Simulation summary

monoclinic AmCs2F4O2 in C2/m by r2SCAN meta-GGA → mean Bader charge (Cs) 0.93 e, mean Bader charge (Am) 2.71 e, mean Bader charge (O) -0.76 e, mean Bader charge (F) -0.76 e
tetragonal Fe4MnTa5 in P4/mmm by r2SCAN meta-GGA → plasma frequency 4.36 eV, rms Fermi velocity 4.28 ×10⁵ m/s, resistivity times mean free path 11.8 ×10⁻¹⁶ Ω m², lowest plasma frequency 3.72 eV, highest plasma frequency 4.65 eV, resistivity times mean free path along best axis 10.4 ×10⁻¹⁶ Ω m²